Calculated properties

Q: What does r2SCAN give for Al1 C2 Nb4 Zn1 (P-6m2)?
A: The density of electronic states g(E) within roughly 0.2 eV on either side of the Fermi level is 0.454 states/eV per atom.